formula	space group	method	result
Sc3ZnAl3Ge2	P-62m	DFT-r2SCAN	shear modulus 61.6 GPa; Young's modulus 152 GPa; Poisson ratio 0.24; density 4.48 g/cm³; hydrostatic bulk modulus 96.3 GPa; universal anisotropy index 0.07
Sc6Tl2O	Fm-3m	DFT-r2SCAN	shear modulus 45 GPa; Young's modulus 114 GPa
In19As14Te7	P31m	r2SCAN+rVV10	shear modulus 18 GPa; Young's modulus 47 GPa
ScHf4NbSi4	P4/m	DFT-r2SCAN	shear modulus 101 GPa; Young's modulus 248 GPa
La2AsN	P21/m, monoclinic	DFT-r2SCAN	shear modulus 30 GPa; Young's modulus 78 GPa
LaInO3	Imma, orthorhombic	DFT-r2SCAN	shear modulus 55.2 GPa; Young's modulus 148 GPa; Poisson ratio 0.34; density 7.09 g/cm³; hydrostatic bulk modulus 148 GPa; universal anisotropy index 0.26
C15H11BrO2S	P-1, triclinic	r2SCAN+rVV10	shear modulus 4.2 GPa; Young's modulus 11.4 GPa; Poisson ratio 0.35; density 1.77 g/cm³; hydrostatic bulk modulus 11.5 GPa; universal anisotropy index 8.4
Ba10Au5Al	Fmm2, orthorhombic	DFT-r2SCAN	shear modulus 6 GPa; Young's modulus 16 GPa
Na2CuAl3Se6	C2/c, monoclinic	DFT-r2SCAN	shear modulus 17 GPa; Young's modulus 43 GPa
La2Cu2O5	C2/c	r2SCAN+U	shear modulus 64 GPa
ordered Ta1.5Nb1.5Ir	Pmm2, orthorhombic	DFT-r2SCAN	shear modulus 123 GPa; Young's modulus 317 GPa; Poisson ratio 0.29; density 14.7 g/cm³; hydrostatic bulk modulus 247 GPa; universal anisotropy index 0.50
SnTaO3	C2, monoclinic	DFT-r2SCAN	shear modulus 37 GPa; Young's modulus 95 GPa